Calculated properties

crystal	space group	method	result
Ge1 Pd7	Fm$\bar{3}$m, no. 225	r²SCAN	11 component of the elastic stiffness tensor in Voigt notation 210 GPa; 12 component of the elastic stiffness tensor in Voigt notation 169 GPa; 44 component of the elastic stiffness tensor in Voigt notation 62.9 GPa
C$_{10}$H$_{6}$CrO$_{5}$	P$\bar{1}$, no. 2	r²SCAN+rVV10	11 component of the elastic stiffness tensor in Voigt notation 19.9 GPa; 12 component of the elastic stiffness tensor in Voigt notation 10.0 GPa; 13 component of the elastic stiffness tensor in Voigt notation 8.8 GPa; 22 component of the elastic stiffness tensor in Voigt notation 17.5 GPa; 23 component of the elastic stiffness tensor in Voigt notation 6.9 GPa; 33 component of the elastic stiffness tensor in Voigt notation 27.9 GPa
MnCoAl2	P4/mmm	r²SCAN	11 component of the elastic stiffness tensor in Voigt notation 245 GPa; 12 component of the elastic stiffness tensor in Voigt notation 33.0 GPa; 13 component of the elastic stiffness tensor in Voigt notation 88.7 GPa; 33 component of the elastic stiffness tensor in Voigt notation 162 GPa; 44 component of the elastic stiffness tensor in Voigt notation 142 GPa; 66 component of the elastic stiffness tensor in Voigt notation 125 GPa
Hf$_{2}$AlN MAX phase	-	r²SCAN	11 component of the elastic stiffness tensor in Voigt notation 322 GPa; 12 component of the elastic stiffness tensor in Voigt notation 80.5 GPa; 13 component of the elastic stiffness tensor in Voigt notation 101 GPa; 33 component of the elastic stiffness tensor in Voigt notation 288 GPa; 44 component of the elastic stiffness tensor in Voigt notation 134 GPa
Cd(H$_{2}$PO$_{3}$)$_{2}$·H$_{2}$O	P$\bar{1}$, no. 2	r²SCAN+rVV10	24 component of the elastic stiffness tensor in Voigt notation 2.3 GPa; 25 component of the elastic stiffness tensor in Voigt notation -1.2 GPa; 26 component of the elastic stiffness tensor in Voigt notation 4.7 GPa; 34 component of the elastic stiffness tensor in Voigt notation -11.2 GPa; 35 component of the elastic stiffness tensor in Voigt notation -2.3 GPa; 36 component of the elastic stiffness tensor in Voigt notation 0.7 GPa
Ag1 Hf2 Mg1	P4mm, no. 99	r²SCAN	11 component of the elastic stiffness tensor in Voigt notation 168 GPa; 12 component of the elastic stiffness tensor in Voigt notation 26.6 GPa; 13 component of the elastic stiffness tensor in Voigt notation 68.1 GPa; 33 component of the elastic stiffness tensor in Voigt notation 120 GPa; 44 component of the elastic stiffness tensor in Voigt notation 74.3 GPa; 66 component of the elastic stiffness tensor in Voigt notation 36.6 GPa
In2 N2 Ti3 Zr1	P3m1, no. 156	r²SCAN	11 component of the elastic stiffness tensor in Voigt notation 279 GPa; 12 component of the elastic stiffness tensor in Voigt notation 88.2 GPa; 13 component of the elastic stiffness tensor in Voigt notation 81.0 GPa; 33 component of the elastic stiffness tensor in Voigt notation 275 GPa; 44 component of the elastic stiffness tensor in Voigt notation 97.9 GPa; 14 component of the elastic stiffness tensor in Voigt notation -3.3 GPa
Hf5BN4	I4/m	r²SCAN	16 component of the elastic stiffness tensor in Voigt notation 20.6 GPa
B6 Mn1 O18 Sr6 Y1	P$\bar{1}$, no. 2	r²SCAN+U	11 component of the elastic stiffness tensor in Voigt notation 138 GPa; 12 component of the elastic stiffness tensor in Voigt notation 61.4 GPa; 13 component of the elastic stiffness tensor in Voigt notation 54.2 GPa; 22 component of the elastic stiffness tensor in Voigt notation 138 GPa; 23 component of the elastic stiffness tensor in Voigt notation 66.4 GPa; 33 component of the elastic stiffness tensor in Voigt notation 154 GPa
Al1 Ir2 La1 Y1	Imm2, no. 44	r²SCAN	11 component of the elastic stiffness tensor in Voigt notation 190 GPa; 12 component of the elastic stiffness tensor in Voigt notation 85.3 GPa; 13 component of the elastic stiffness tensor in Voigt notation 99.1 GPa; 22 component of the elastic stiffness tensor in Voigt notation 201 GPa; 23 component of the elastic stiffness tensor in Voigt notation 62.4 GPa; 33 component of the elastic stiffness tensor in Voigt notation 167 GPa
Sc8Ni2Ag	C2/m	r²SCAN	46 component of the elastic stiffness tensor in Voigt notation 3.4 GPa
C14H28N2O12Zn	P-1	r²SCAN+rVV10	11 component of the elastic stiffness tensor in Voigt notation 27.6 GPa; 12 component of the elastic stiffness tensor in Voigt notation 8.5 GPa; 13 component of the elastic stiffness tensor in Voigt notation 13.2 GPa; 22 component of the elastic stiffness tensor in Voigt notation 35.7 GPa; 23 component of the elastic stiffness tensor in Voigt notation 30.3 GPa; 33 component of the elastic stiffness tensor in Voigt notation 64.2 GPa
Ga1 Ge2 Y2	P4/mbm, no. 127	r²SCAN	11 component of the elastic stiffness tensor in Voigt notation 78.0 GPa; 12 component of the elastic stiffness tensor in Voigt notation 71.5 GPa; 13 component of the elastic stiffness tensor in Voigt notation 57.3 GPa; 33 component of the elastic stiffness tensor in Voigt notation 155 GPa; 44 component of the elastic stiffness tensor in Voigt notation 55.5 GPa; 66 component of the elastic stiffness tensor in Voigt notation 31.2 GPa
Cr1 Cu3 Pt4	I4/mmm, no. 139	r²SCAN	11 component of the elastic stiffness tensor in Voigt notation 287 GPa; 12 component of the elastic stiffness tensor in Voigt notation 183 GPa; 13 component of the elastic stiffness tensor in Voigt notation 179 GPa; 33 component of the elastic stiffness tensor in Voigt notation 246 GPa; 44 component of the elastic stiffness tensor in Voigt notation 98.5 GPa; 66 component of the elastic stiffness tensor in Voigt notation 112 GPa
Rh3 Sn1 Zn2	P4/mmm, no. 123	r²SCAN	11 component of the elastic stiffness tensor in Voigt notation 266 GPa; 12 component of the elastic stiffness tensor in Voigt notation 158 GPa; 13 component of the elastic stiffness tensor in Voigt notation 138 GPa; 33 component of the elastic stiffness tensor in Voigt notation 288 GPa; 44 component of the elastic stiffness tensor in Voigt notation 88.9 GPa; 66 component of the elastic stiffness tensor in Voigt notation 97.6 GPa
NiMn2O4	Imma	r²SCAN+U	44 component of the elastic stiffness tensor in Voigt notation 73.9 GPa; 55 component of the elastic stiffness tensor in Voigt notation 81.3 GPa; 66 component of the elastic stiffness tensor in Voigt notation 34.7 GPa
Nb4GaB	P4/mcc	r²SCAN	11 component of the elastic stiffness tensor in Voigt notation 319 GPa; 12 component of the elastic stiffness tensor in Voigt notation 132 GPa; 13 component of the elastic stiffness tensor in Voigt notation 137 GPa; 33 component of the elastic stiffness tensor in Voigt notation 323 GPa; 44 component of the elastic stiffness tensor in Voigt notation 144 GPa; 66 component of the elastic stiffness tensor in Voigt notation 127 GPa
Fe2 Ga1 Ir1	P4/mmm, no. 123	r²SCAN	11 component of the elastic stiffness tensor in Voigt notation 264 GPa; 12 component of the elastic stiffness tensor in Voigt notation 193 GPa; 13 component of the elastic stiffness tensor in Voigt notation 158 GPa; 33 component of the elastic stiffness tensor in Voigt notation 297 GPa; 44 component of the elastic stiffness tensor in Voigt notation 105 GPa; 66 component of the elastic stiffness tensor in Voigt notation 120 GPa
La3 Pt2	R$\bar{3}$, no. 148	r²SCAN	15 component of the elastic stiffness tensor in Voigt notation 0.8 GPa
Cs2 K1 Pa1 S4	P2/m, no. 10	r²SCAN+rVV10	11 component of the elastic stiffness tensor in Voigt notation 46.6 GPa; 12 component of the elastic stiffness tensor in Voigt notation 15.7 GPa; 13 component of the elastic stiffness tensor in Voigt notation 18.4 GPa; 22 component of the elastic stiffness tensor in Voigt notation 69.1 GPa; 23 component of the elastic stiffness tensor in Voigt notation 22.6 GPa; 33 component of the elastic stiffness tensor in Voigt notation 66.1 GPa
Cr2 Ir9 Ni1	P4/mmm, no. 123	r²SCAN	11 component of the elastic stiffness tensor in Voigt notation 510 GPa; 12 component of the elastic stiffness tensor in Voigt notation 214 GPa; 13 component of the elastic stiffness tensor in Voigt notation 212 GPa; 33 component of the elastic stiffness tensor in Voigt notation 512 GPa; 44 component of the elastic stiffness tensor in Voigt notation 236 GPa; 66 component of the elastic stiffness tensor in Voigt notation 252 GPa
Fe4 O8 Sr1	P$\bar{1}$, no. 2	r²SCAN+U	11 component of the elastic stiffness tensor in Voigt notation 252 GPa; 12 component of the elastic stiffness tensor in Voigt notation 73.9 GPa; 13 component of the elastic stiffness tensor in Voigt notation 30.0 GPa; 22 component of the elastic stiffness tensor in Voigt notation 206 GPa; 23 component of the elastic stiffness tensor in Voigt notation 32.5 GPa; 33 component of the elastic stiffness tensor in Voigt notation 114 GPa
F7 Tl4 V1	C2/m, no. 12	r²SCAN+U	11 component of the elastic stiffness tensor in Voigt notation 33.5 GPa; 12 component of the elastic stiffness tensor in Voigt notation 20.5 GPa; 13 component of the elastic stiffness tensor in Voigt notation 19.2 GPa; 22 component of the elastic stiffness tensor in Voigt notation 82.6 GPa; 23 component of the elastic stiffness tensor in Voigt notation 19.2 GPa; 33 component of the elastic stiffness tensor in Voigt notation 33.6 GPa
Ti	Fmmm, no. 69	r²SCAN	11 component of the elastic stiffness tensor in Voigt notation 137 GPa; 12 component of the elastic stiffness tensor in Voigt notation 123 GPa; 13 component of the elastic stiffness tensor in Voigt notation 71.8 GPa; 22 component of the elastic stiffness tensor in Voigt notation 135 GPa; 23 component of the elastic stiffness tensor in Voigt notation 37.0 GPa; 33 component of the elastic stiffness tensor in Voigt notation 168 GPa
MnFeSn4	I422	r²SCAN	11 component of the elastic stiffness tensor in Voigt notation 147 GPa; 12 component of the elastic stiffness tensor in Voigt notation 19.3 GPa; 13 component of the elastic stiffness tensor in Voigt notation 32.7 GPa; 33 component of the elastic stiffness tensor in Voigt notation 146 GPa; 44 component of the elastic stiffness tensor in Voigt notation 40.8 GPa; 66 component of the elastic stiffness tensor in Voigt notation 60.2 GPa